First-principles data

Formula	Symmetry	Theory	Result
ordered ReAl<sub>0.5</sub>Ga<sub>0.5</sub>Si	P4mm, tetragonal	GGA-PBEsol	unit cell volume 80.95 Å³; number of atoms in the cell 6; volume per atom 13.49 Å³
Li	Fm-3m	MEAM (force field)	unit cell volume (4 atoms) 85.02 Å³